Task: estimate the DFT-PBEsol result for MgCd3SnSiO8 in R3m.
Answer: cell volume (hexagonal axes, 42 atoms) 512.7 Å³ and volume per atom 12.21 Å³